Calculated properties

At the r2SCAN shifted to the HSE06 gap level, ZnSbF5 (space group P21/c) shows an optical absorption edge at 1 μm⁻¹ (direct transitions only) of 5.86 eV, a calculated onset–gap separation (E$_{onset}$ − E$_{gap}$) of 0.64 eV, an optical absorption edge at 10 μm⁻¹ (direct transitions only) of 6.09 eV, an absorption coefficient at 589 nm from direct transitions of 0.00 per μm and a theoretical maximum power conversion efficiency of a 0.5 μm thick solar cell from direct absorption of 0.0 %.
At the AM05 level, N$_{4}$TiZr$_{3}$ (space group C2/m) shows a mean density of states in a window of roughly ±0.4 eV centred on E$_{F}$ of 0.375 states/eV per atom.
According to HSE06 hybrid DFT, Mg on Ti's site next to Y on Ti's site in anatase TiO2 (space group I41/amd) has a binding energy of the complex for E$_{F}$ = E$_{v}$ + E$_{g}$/2 (positive means attraction) of -0.16 eV and a binding energy of the complex for n-type limit, E$_{F}$ = E$_{c}$ (positive means attraction) of -0.16 eV.
At the r2SCAN with HSE06's shift level, melt-quenched amorphous As-Se-Si (33 at.% Se and 21 at.% Si, balance As) (remark: a learned potential made the glass) shows a refractive index n at λ = 1550 nm of 2.786.
At the r2SCAN+rVV10 level, BO$_{3}$Sb (space group P$\bar{1}$) shows a stiffness matrix element C$_{11}$ of 67.3 GPa, a stiffness matrix element C$_{12}$ of 23.2 GPa, a stiffness matrix element C$_{13}$ of 13.3 GPa, a stiffness matrix element C$_{22}$ of 132 GPa, a stiffness matrix element C$_{23}$ of 1.4 GPa and a stiffness matrix element C$_{33}$ of 44.2 GPa.
According to r2SCAN meta-GGA, Zr2CoRh (space group P21/m) has a d ln μ/d ln V of the magnetic moment μ of 6.47 and a bulk modulus B of 143 GPa.
According to Boltzmann equation in the hybrid HSE06, CaNiCo2O6 (space group P-31m) (temperature: 300) has an orientationally averaged κ$_{ph}$ at T = 300 K from the BTE with HSE06 force constants of 38.71 W/mK, a min. principal κ$_{L}$ (300 K, BTE, HSE06) of 9.23 W/mK, a HSE06 Boltzmann-transport lattice thermal conductivity anisotropy (highest/lowest direction) at 300 K of 5.79, an average phonon linewidth as a percentage of frequency at 300 K from a BTE calculation at the HSE06 level of 0.46 % and a relative weight of the Wigner coherence term in κ$_{lat}$ at 300 K (BTE with the HSE06 hybrid functional) of 1.12 %.
According to r2SCAN with HSE06 band edges, the O self-interstitial in pyrochlore yttrium pyrogermanate (space group Fd$\bar{3}$m) has a (1-/2-) CTL above the VBM of 3.60 eV and a (1-/2-) CTL below the CBM of 1.58 eV.